Task: estimate the r²SCAN result for cubic PuScBa2O6 (Fm-3m, #225).
Answer: bulk-to-shear modulus ratio 1.94, longitudinal wave velocity 5.71 km/s, transverse wave speed c_T 3.16 km/s, average sound speed v_avg 3.52 km/s, θ_D 423 K and amorphous limit of the lattice thermal conductivity 1.1 W/mK

Q: What does PET-OMat-S (machine-learned potential) give for triclinic Ta9S8 (P1, #1) (remark: without LO-TO splitting)?
A: The top zone-centre optical mode is 368 cm^-1.

Q: What does PBEsol give for a neutral Sn monovacancy (site 2 of 2) in tetragonal Sn3Al2Zn3N8 (P-4, #81) (pure-element reservoirs, 32-atom supercell) (remark: doubtful)?
A: The E_f is 6.79 eV.

Q: What does r²SCAN+rVV10 give for a tetragonal CdZnTe2(112) [zincblende (110)]/monoclinic SrBi2O4(100) stack?
A: The interface separation energy is 0.32 J m⁻², the shortest interfacial contact distance is 2.32 angstrom and the dipole potential step across the interface is 1.32 eV.

Task: estimate the PBEsol result for cubic SnNiRhHf (F-43m, #216).
Answer: lowest zone-centre optic mode frequency (negative when imaginary) 76.54 cm^-1

Task: estimate the r²SCAN result for cubic Al5S8 (F-43m, #216).
Answer: Al 3p partial density of states at the Fermi level per eV per Al atom 0.021 and S 3p partial density of states at the Fermi level per eV per S atom 0.58

Q: What does r²SCAN+U give for monoclinic CoCuLa2O6 (P21/c, #14)?
A: The μ_0M is 0.20 T.

Task: estimate the PET-OMat-S (machine-learned potential) result for rhombohedral Sn3Si4C3 (R3m, #160) ((0001) plane strained biaxially by +2%).
Answer: lowest zone-centre optic mode frequency (negative when imaginary) 59.58 cm^-1

Task: estimate the r²SCAN+rVV10 result for Rb2GdYS4 (P-3m1).
Answer: in-plane (ab) hole effective mass 0.81 m_e and hole effective mass along the c axis 36 m_e

Task: estimate the r²SCAN result for tetragonal NiMo2B2.
Answer: Mo 4d partial density of states at the Fermi level per eV per Mo atom 0.64, Ni 3d partial density of states at the Fermi level per eV per Ni atom 0.47 and B 2p partial density of states at the Fermi level per eV per B atom 0.070

Task: estimate the r²SCAN+rVV10 with HSE06 band edges result for Mo at the Nb position in cubic NbAu3Te4 (P-43m, #215).
Answer: no. of unpaired e⁻ (charge +1) 0.00, no. of unpaired e⁻ (charge 0) 1 and no. of unpaired e⁻ (charge -1) 2

Q: What does r²SCAN+SOC give for free carriers (electrons) in orthorhombic InLaS3 (Pnma, #62)?
A: The largest ratio of power factor to scattering time at 300 K is 7.2 ×10¹⁰ W/(m K² s), the largest ratio of power factor to scattering time at 600 K is 17 ×10¹⁰ W/(m K² s) and the largest ratio of power factor to scattering time at 900 K is 23 ×10¹⁰ W/(m K² s).

Task: estimate the r²SCAN result for orthorhombic Ga4NiYb (Cmcm, #63).
Answer: Ga 4s electron count per atom (filled states) 1.0, DOS-weighted average of E − E_F over occupied Ga 4s states -6.50 eV, Ga 4p electron count per atom (filled states) 2.0 and DOS-weighted average of E − E_F over occupied Ga 4p states -3.62 eV

Q: What does r²SCAN, harmonic give for hexagonal GaCo3Nb2 (P63/mmc, #194)?
A: The ω_max (r2SCAN) is 346 cm^-1, the lowest r2SCAN phonon frequency at zone-boundary points q = G/2 (negative if imaginary) is 54 cm^-1, the upper-to-lower edge frequency ratio of the lowest phonon band gap (r2SCAN, 1 if no gap) is 1.04 and the volumetric lattice heat capacity C_V/V at 298 K from r2SCAN harmonic phonons is 2.799 MJ/(m³·K).

Task: estimate the r²SCAN+SOC result for beta′-As2Te3 (remark: The undoped crystal's own electrons and holes change the coefficient by 10 μV/K or more up to 10¹⁹ per cm³ at 600 K and up to 10²⁰ at 900 K, and the second set's often at heavier doping and lower temperature too. Those values, of which some even have their sign reversed, hang on the gap, and on giving electrons and holes the same relaxation time. r2SCAN usually makes a gap too narrow. In the DFT code and without spin-orbit coupling, HSE06 gives these bands a gap of 0.62 eV).
Answer: undoped Seebeck coefficient α at 300 K (scattering rate ∝ DOS) -254 μV K⁻¹, undoped Seebeck coefficient α at 600 K (scattering rate ∝ DOS) -99 μV K⁻¹ and undoped Seebeck coefficient α at 900 K (scattering rate ∝ DOS) -50 μV K⁻¹

Q: What does HSE06 give for tetragonal ZrCdAg2S4 (I-42m, #121) ((100) plane strained biaxially by -0.5%)?
A: The lowest zone-centre optic mode frequency (negative when imaginary) is 40.95 cm^-1.

Q: What does PBEsol give for rhombohedral Pt2ZnMgO6 (R3, #146)?
A: The lowest zone-centre optic mode frequency (negative when imaginary) is 139.2 cm^-1.

Q: What does phonons alone in r²SCAN, at 300 K give for Ti2CN (R-3m)?
A: The mean free path of conduction electrons at 300 K with the r2SCAN meta-GGA is 7.0 nm.

Q: What does TM give for monoclinic YAcRb2Te2S2 (P2/m, #10)?
A: The hole eff. mass (directional harmonic avg.) is 0.442 m_e and the energy relative to the composition-weighted average of Rb2AcYTe4 and Rb2AcYS4 in their P2/m forms is 43.77 meV atom⁻¹.

Q: What does rVV10 give for trigonal TaWS3Se (P3m1, #156)?
A: The lowest zone-centre optic mode frequency (negative when imaginary) is 24.45 cm^-1.

Q: What does PBEsol give for the wurtzite MnSe(10-10) surface (d_slab = 7.2 Å) (remark: not the ground state)?
A: The largest atomic spin magnetic moment is 4.232 Bohr magnetons.

Q: What does r²SCAN+rVV10 give for orthorhombic CdHgTe2 (Pbcn, #60)?
A: The C44 is 8.7 GPa, the C55 is 23.9 GPa and the C66 is 5.9 GPa.

Task: estimate the r²SCAN+rVV10 result for tetragonal SiAs4S4 (I-4, #82).
Answer: V/N 24.8 Å³ per atom

Task: estimate the r²SCAN+rVV10 result for CsYBe2Cl8 (R-3).
Answer: electric field gradient (EFG) V_zz at cesium nuclei 5.35 ×10²¹ V/m², asymmetry parameter of the electric field gradient at Cs 0.00, Cs quadrupolar coupling constant C_Q (absolute value) 0.444 MHz, highest nuclear quadrupole resonance frequency of cesium 0.095 MHz, electric field gradient (EFG) V_zz at yttrium nuclei -0.75 ×10²¹ V/m² and asymmetry parameter of the electric field gradient at Y 0.00

Q: What does r²SCAN+rVV10 with HSE06 band edges give for an interstitial H atom in monoclinic SiSeS (C2/m, #12) (at the chemical potential limit most favorable to the defect)?
A: The formation energy with the Fermi level at midgap is 1.98 eV.

Task: estimate the r²SCAN result for C at the Ga position complexed with F at the N position in GaN.
Answer: (2+/3+) level relative to the valence band maximum 1.52 eV and (0/2+) level relative to the valence band maximum 2.29 eV

Task: estimate the r²SCAN+rVV10 result for K2LiLuAs2 (Ibam).
Answer: V/N 28.2 Å³ per atom

Task: estimate the r²SCAN+rVV10 result for tetragonal Cd2TeSe (P-4m2, #115).
Answer: elongation of the equilibrium crystal shape 1, flatness of the minimum-surface-energy crystal shape 1.009, area fraction of the dominant facet family in the Wulff shape 64 %, mean surface energy of the equilibrium morphology 0.40 J m⁻², nanoparticle formation energy (size 5 nm) -0.506 eV atom⁻¹ and Wulff shape sphericity Ψ 0.92

Task: estimate the r²SCAN result for a self-trapped electron polaron in orthorhombic BaSbO2Cl (Cmcm, #63).
Answer: trapping energy 0.28 eV, trap level below the conduction band edge 1.79 eV, distortion energy E_dist 1.51 eV and hopping energy barrier E_hop 0.11 eV

Q: What does r²SCAN+rVV10 give for monoclinic S (Cc, #9)?
A: The m_h at 9° to [001] is 0.65 m_e, the m*_h,b is 7.2 m_e and the effective mass of holes at 9° to the bc-plane normal is 8.1 m_e.

Q: What does r²SCAN give for monoclinic NbPuSr2O6 (C2/m, #12)?
A: The E_form is -3.23 eV atom⁻¹.

Task: estimate the r²SCAN result for Co7Pd (Fm-3m).
Answer: Bader partial charge averaged over Co sites 0.09 e and Bader partial charge averaged over Pd sites -0.62 e